First-principles data

CmOAt in P4/nmm
functional: HSE06
calculated band gap: 3.49 eV

ZnIn2Te3S in P1, at 600 K
functional: r2SCAN+rVV10
lattice thermal conductivity: 1.9 W/m·K
κ_L (isotopically pure): 1.9 W/m·K
κ_lat (grain size 100 nm): 1.3 W/m·K
lattice contribution to the thermal diffusivity: 1.5 mm²/s
volumetric heat capacity at constant volume: 1.32 MJ/(m³ K)
specific-heat-weighted anharmonic phonon linewidth in percent of frequency: 3.8

MnV2Se4 in C2/m, (20-1) surface, ending in Se over VSe, from the bulk band edges
functional: r²SCAN
E_vac − E_VBM: 5.36 eV

SnAuNi in I4/mmm
functional: LDA
formation enthalpy: -0.16 eV/atom

V3Fe2CuO12 in P-1
functional: r2SCAN+U shifted to the HSE06 gap
index of refraction at 589 nm for light polarized 20° from the c-axis: 2.21
refractive index at 589 nm in a direction 44° from the a axis: 2.74
refractive index at 589 nm in a direction 44° from the b axis: 3.35

trigonal SiO2(01-11) grown on cubic Ag2O(110)
functional: r2SCAN+rVV10
shortest film–substrate distance: 1.61 Å

PbZn2O4 in Fd-3m
functional: HSE12
lowest zone-centre optic mode frequency (negative when imaginary): 104.4 cm⁻¹

V2Ni9As in P4/mmm
functional: r²SCAN
average Bader volume of V: 9.1 Å^3
average Bader volume of Ni: 11.1 Å^3
average Bader volume of As: 14.6 Å^3